First-principles data

GeHfTe₃ (Pnma) by r²SCAN+rVV10 (remark: with spin-orbit coupling) => E_hull (compound itself excluded from the hull) 43 meV atom⁻¹